Compound  Space group  Theory  Formation enthalpy [eV atom⁻¹]
Ba4Sr5Ca4  I4/m  r²SCAN  0.03
La₂Cu₄Ga₃Ge  P-4m2, No. 115  r²SCAN  -0.49